First-principles data

When ζ-V2O5 (C2/m) is calculated with r²SCAN, the bulk-to-shear modulus ratio is 1.71, the longitudinal wave velocity is 5.72 km s⁻¹, the shear-wave speed cs is 3.28 km s⁻¹, the mean sound speed is 3.65 km s⁻¹, the characteristic Debye temperature Θ is 468 K and the minimum lattice thermal conductivity is 1.3 W m⁻¹ K⁻¹.
When Cu2F3 (Imm2) is calculated with r²SCAN (remark: metallic, and in good metals electrons carry most of the heat), the bulk-to-shear modulus ratio is 2.90, the longitudinal wave velocity is 3.35 km s⁻¹, the shear-wave speed cs is 1.63 km s⁻¹, the mean sound speed is 1.83 km s⁻¹, the characteristic Debye temperature Θ is 236 K and the minimum lattice thermal conductivity is 0.69 W m⁻¹ K⁻¹.
When Ba3Co(CN)3 (P63/m) is calculated with r²SCAN, the bulk-to-shear modulus ratio is 2.21, the longitudinal wave velocity is 4.49 km s⁻¹, the shear-wave speed cs is 2.38 km s⁻¹, the mean sound speed is 2.66 km s⁻¹, the characteristic Debye temperature Θ is 289 K and the minimum lattice thermal conductivity is 0.69 W m⁻¹ K⁻¹.
We ran r²SCAN on AlIn2Pd4La (R-3m) (remark: metallic, and in good metals electrons carry most of the heat) and found that its bulk-to-shear modulus ratio is 3.37, its longitudinal wave velocity is 4.03 km s⁻¹, its shear-wave speed cs is 1.86 km s⁻¹, its mean sound speed is 2.09 km s⁻¹, its characteristic Debye temperature Θ is 232 K and its minimum lattice thermal conductivity is 0.60 W m⁻¹ K⁻¹.
We ran r²SCAN+rVV10 on AuLa4AsS2 (P2/m) (remark: metallic, and in good metals electrons carry most of the heat) and found that its bulk-to-shear modulus ratio is 2.43, its longitudinal wave velocity is 4.16 km s⁻¹, its shear-wave speed cs is 2.14 km s⁻¹, its mean sound speed is 2.40 km s⁻¹, its characteristic Debye temperature Θ is 237 K and its minimum lattice thermal conductivity is 0.52 W m⁻¹ K⁻¹.
When GaCuY (P-6m2) is calculated with r²SCAN (remark: metallic, and in good metals electrons carry most of the heat), the bulk-to-shear modulus ratio is 1.68, the longitudinal wave velocity is 4.95 km s⁻¹, the shear-wave speed cs is 2.85 km s⁻¹, the mean sound speed is 3.17 km s⁻¹, the characteristic Debye temperature Θ is 352 K and the minimum lattice thermal conductivity is 0.83 W m⁻¹ K⁻¹.
We ran r²SCAN on Ga3InMg4Ba2 (P-4m2) (remark: metallic, and in good metals electrons carry most of the heat) and found that its bulk-to-shear modulus ratio is 2.00, its longitudinal wave velocity is 3.85 km s⁻¹, its shear-wave speed cs is 2.11 km s⁻¹, its mean sound speed is 2.35 km s⁻¹, its characteristic Debye temperature Θ is 233 K and its minimum lattice thermal conductivity is 0.50 W m⁻¹ K⁻¹.
We ran r²SCAN on PbSb2O6-type CaSb2O6 (P-31m) and found that its bulk-to-shear modulus ratio is 1.92, its longitudinal wave velocity is 5.97 km s⁻¹, its shear-wave speed cs is 3.31 km s⁻¹, its mean sound speed is 3.69 km s⁻¹, its characteristic Debye temperature Θ is 462 K and its minimum lattice thermal conductivity is 1.2 W m⁻¹ K⁻¹.
When PbAg2O2 (C2/c) is calculated with r²SCAN, the bulk-to-shear modulus ratio is 3.02, the longitudinal wave velocity is 2.86 km s⁻¹, the shear-wave speed cs is 1.37 km s⁻¹, the mean sound speed is 1.54 km s⁻¹, the characteristic Debye temperature Θ is 176 K and the minimum lattice thermal conductivity is 0.46 W m⁻¹ K⁻¹.
When Ga6Mn2Hf3 (Pmmn) is calculated with r²SCAN (remark: metallic, and in good metals electrons carry most of the heat), the bulk-to-shear modulus ratio is 1.50, the longitudinal wave velocity is 4.64 km s⁻¹, the shear-wave speed cs is 2.76 km s⁻¹, the mean sound speed is 3.05 km s⁻¹, the characteristic Debye temperature Θ is 357 K and the minimum lattice thermal conductivity is 0.87 W m⁻¹ K⁻¹.
We ran r²SCAN on h-WO3 (P63/mcm) and found that its bulk-to-shear modulus ratio is 1.88, its longitudinal wave velocity is 6.21 km s⁻¹, its shear-wave speed cs is 3.46 km s⁻¹, its mean sound speed is 3.86 km s⁻¹, its characteristic Debye temperature Θ is 465 K and its minimum lattice thermal conductivity is 1.2 W m⁻¹ K⁻¹. Experiment gives WO3 (phase not stated) a Debye temperature of 380 K (1 to 55 K, calorimetric, heat capacity).
We ran r²SCAN+rVV10 on C14H8Cl4K2O5 (C2/c) and found that its bulk-to-shear modulus ratio is 3.27, its longitudinal wave velocity is 3.66 km s⁻¹, its shear-wave speed cs is 1.71 km s⁻¹, its mean sound speed is 1.92 km s⁻¹, its characteristic Debye temperature Θ is 246 K and its minimum lattice thermal conductivity is 0.73 W m⁻¹ K⁻¹.
When Be2TeSe (P-4m2) is calculated with r²SCAN, the bulk-to-shear modulus ratio is 1.40, the longitudinal wave velocity is 5.31 km s⁻¹, the shear-wave speed cs is 3.22 km s⁻¹, the mean sound speed is 3.55 km s⁻¹, the characteristic Debye temperature Θ is 391 K and the minimum lattice thermal conductivity is 0.89 W m⁻¹ K⁻¹.
When RbEuPO4 (Pnma) is calculated with r²SCAN, the bulk-to-shear modulus ratio is 2.46, the longitudinal wave velocity is 4.26 km s⁻¹, the shear-wave speed cs is 2.19 km s⁻¹, the mean sound speed is 2.45 km s⁻¹, the characteristic Debye temperature Θ is 298 K and the minimum lattice thermal conductivity is 0.80 W m⁻¹ K⁻¹.
We ran r²SCAN on PrFe4P12 (Im-3) (remark: metallic, and in good metals electrons carry most of the heat) and found that its bulk-to-shear modulus ratio is 1.27, its longitudinal wave velocity is 8.09 km s⁻¹, its shear-wave speed cs is 5.01 km s⁻¹, its mean sound speed is 5.53 km s⁻¹, its characteristic Debye temperature Θ is 684 K and its minimum lattice thermal conductivity is 1.7 W m⁻¹ K⁻¹.
When PdCuP2O7 (C2/c) is calculated with r²SCAN, the bulk-to-shear modulus ratio is 1.84, the longitudinal wave velocity is 5.07 km s⁻¹, the shear-wave speed cs is 2.85 km s⁻¹, the mean sound speed is 3.17 km s⁻¹, the characteristic Debye temperature Θ is 410 K and the minimum lattice thermal conductivity is 1.1 W m⁻¹ K⁻¹.
When Ti3C2 (Fddd) is calculated with r²SCAN (remark: metallic, and in good metals electrons carry most of the heat), the bulk-to-shear modulus ratio is 1.37, the longitudinal wave velocity is 8.86 km s⁻¹, the shear-wave speed cs is 5.39 km s⁻¹, the mean sound speed is 5.95 km s⁻¹, the characteristic Debye temperature Θ is 771 K and the minimum lattice thermal conductivity is 2.1 W m⁻¹ K⁻¹.
We ran r²SCAN on LaSc2Al3 (P4/mmm) (remark: metallic, and in good metals electrons carry most of the heat) and found that its bulk-to-shear modulus ratio is 1.73, its longitudinal wave velocity is 5.54 km s⁻¹, its shear-wave speed cs is 3.16 km s⁻¹, its mean sound speed is 3.52 km s⁻¹, its characteristic Debye temperature Θ is 375 K and its minimum lattice thermal conductivity is 0.85 W m⁻¹ K⁻¹.
We ran r²SCAN on SnAgCu (F-43m) (remark: metallic, and in good metals electrons carry most of the heat) and found that its bulk-to-shear modulus ratio is 3.70, its longitudinal wave velocity is 3.78 km s⁻¹, its shear-wave speed cs is 1.68 km s⁻¹, its mean sound speed is 1.90 km s⁻¹, its characteristic Debye temperature Θ is 211 K and its minimum lattice thermal conductivity is 0.56 W m⁻¹ K⁻¹.
We ran r²SCAN+rVV10 on C8H12CdCl2N6O6 (P-1) and found that its bulk-to-shear modulus ratio is 2.47, its longitudinal wave velocity is 3.66 km s⁻¹, its shear-wave speed cs is 1.88 km s⁻¹, its mean sound speed is 2.10 km s⁻¹, its characteristic Debye temperature Θ is 286 K and its minimum lattice thermal conductivity is 0.86 W m⁻¹ K⁻¹.
We ran r²SCAN on AuGe12Si16P3 (P1) and found that its bulk-to-shear modulus ratio is 1.44, its longitudinal wave velocity is 6.42 km s⁻¹, its shear-wave speed cs is 3.85 km s⁻¹, its mean sound speed is 4.26 km s⁻¹, its characteristic Debye temperature Θ is 460 K and its minimum lattice thermal conductivity is 1.0 W m⁻¹ K⁻¹.
We ran r²SCAN on InHf6Mg (P4/mmm) (remark: metallic, and in good metals electrons carry most of the heat) and found that its bulk-to-shear modulus ratio is 1.68, its longitudinal wave velocity is 3.93 km s⁻¹, its shear-wave speed cs is 2.27 km s⁻¹, its mean sound speed is 2.52 km s⁻¹, its characteristic Debye temperature Θ is 269 K and its minimum lattice thermal conductivity is 0.61 W m⁻¹ K⁻¹.
We ran r²SCAN on HoCuW2O8 (P2/c) and found that its bulk-to-shear modulus ratio is 2.89, its longitudinal wave velocity is 4.23 km s⁻¹, its shear-wave speed cs is 2.06 km s⁻¹, its mean sound speed is 2.31 km s⁻¹, its characteristic Debye temperature Θ is 300 K and its minimum lattice thermal conductivity is 0.88 W m⁻¹ K⁻¹.
When Sc4AsP2Se (P2/m) is calculated with r²SCAN (remark: metallic, and in good metals electrons carry most of the heat), the bulk-to-shear modulus ratio is 1.43, the longitudinal wave velocity is 6.68 km s⁻¹, the shear-wave speed cs is 4.02 km s⁻¹, the mean sound speed is 4.45 km s⁻¹, the characteristic Debye temperature Θ is 491 K and the minimum lattice thermal conductivity is 1.1 W m⁻¹ K⁻¹.